crystal & space group & functional & average high-frequency dielectric constant & direction-averaged n(0) \\
\hline
RbAuTeSe2 & C2/c, No. 15 & DFT (r2SCAN) & 6.756 & 2.599 \\